Sc2RhAg (space group Fm-3m) was studied in r2SCAN meta-GGA, where its cell volume (16 atoms) equals 289.8 Å³.
Within r2SCAN meta-GGA, tetragonal Ni₂Al₃ (space group I4/mmm, no. 139) is found to have a volume of the unit cell (10 atoms) of 124.6 Å³.
monoclinic PdSiSe₃ (space group C2/m, no. 12) was studied in rev-vdW-DF2, where its cell volume V equals 477.9 Å³ and its number of formula units Z equals 4.
rock-salt PtH was studied in MACE-MPA-0 (machine-learned potential), where its unit cell volume (8 atoms) equals 74.47 Å³.
triclinic Fe₄Ta₂O₉ (space group P1, no. 1) was studied in PBE+U, where its unit cell volume (Z = 2) equals 351.3 Å³.
Pd8S (space group R-3m) was studied in r2SCAN meta-GGA, where its unit-cell volume (hexagonal axes) equals 855.9 Å³ and its number of atoms in the cell equals 54.
Within Stillinger-Weber (force field), tetragonal Zn₃S₂Te (space group I-4m2, no. 119) is found to have a volume of the unit cell (Z = 2) of 273.7 Å³.
orthorhombic Ga₂S₂Te (space group Immm, no. 71) was studied in WC, where its cell volume V equals 229.2 Å³ and its number of atoms in the cell equals 10.